Simulation summary

Q: What does HSEsol give for IrNiSb in P4/nmm, No. 129?
A: The conventional cell volume (Z = 2) is 88.99 Å³.

Q: What does bond-order (force field) give for CdZn4Te5 in I-4m2?
A: The unit cell volume (20 atoms) is 571.9 Å³.

Task: estimate the r2SCAN+rVV10 result for K9Na3CdBe5F24 in R3.
Answer: unit-cell volume (hexagonal axes) 1772 Å³ and number of atoms in the cell 126

Q: What does PBEsol+D3 give for 2H-tin disulfide in P3̄m1, No. 164?
A: The volume of the unit cell is 65.62 Å³, the number of atoms in the cell is 3 and the volume per atom is 21.87 Å³.

Q: What does r2SCAN give for trivanadium heptoxide in P6₃/m, No. 176?
A: The cell volume V (20 atoms) is 308.6 Å³.

Q: What does r2SCAN+rVV10 give for carbon in Fmmm, No. 69?
A: The unit-cell volume (8 atoms) is 70.45 Å³ and the volume per atom is 8.806 Å³.

Task: estimate the optB86b-vdW result for B2 HfRh.
Answer: conventional cell volume (2 atoms) 34.16 Å³

Task: estimate the LDA result for W₃₁Cd in Fm3̄m, No. 225.
Answer: unit cell volume 1981 Å³ and number of formula units Z 4

Task: estimate the PBEsol result for Mg₃PtAu₂ in P4/mmm, No. 123.
Answer: volume of the unit cell (6 atoms) 99.73 Å³

Task: estimate the LDA result for SnSi₄Ge₅ in Cm, No. 8.
Answer: cell volume 434.8 Å³ and number of formula units Z 2

Task: estimate the rev-vdW-DF2 result for SrCdSi in P4/nmm.
Answer: conventional cell volume 152.2 Å³, number of atoms in the cell 6 and volume per atom 25.37 Å³

Q: What does LDA give for HfGe2SiO8 in Pmmm?
A: The cell volume is 116.7 Å³ and the number of atoms in the cell is 12.